monoclinic NiRuAs4 (P2/m, monoclinic) by r2SCAN => DOS at the Fermi level 0.31 per eV per atom
tetragonal Ti4Pd4Au (I4/mmm, tetragonal) by r2SCAN => DOS at the Fermi level 0.90 per eV per atom
monoclinic UV2Se6 (C2/m, monoclinic) by r2SCAN+rVV10 => DOS at the Fermi level 0.56 per eV per atom
Sr2LaPd4Ge4 (Immm) by r2SCAN => DOS at the Fermi level 0.47 per eV per atom
Sr2LuRhO6 (P21/c) by r2SCAN => DOS at the Fermi level 0.36 per eV per atom
orthorhombic Ti3Nb2Rh (Cmmm, orthorhombic) by r2SCAN => DOS at the Fermi level 1.05 per eV per atom
SrIr2Al5 (Immm) by r2SCAN => DOS at the Fermi level 0.41 per eV per atom
Pd5CuBi2 (Pmma) by r2SCAN => DOS at the Fermi level 0.49 per eV per atom
Zr6NiAl2 (P-62m) by r2SCAN => DOS at the Fermi level 1.10 per eV per atom
orthorhombic YNiSn (Pnma, orthorhombic) by r2SCAN => DOS at the Fermi level 0.52 per eV per atom
hexagonal Sc3NiAl5 (P-62m, hexagonal) by r2SCAN => DOS at the Fermi level 0.30 per eV per atom
rhombohedral LaY2Cu2Ga2 (R-3m, rhombohedral) by r2SCAN => DOS at the Fermi level 0.39 per eV per atom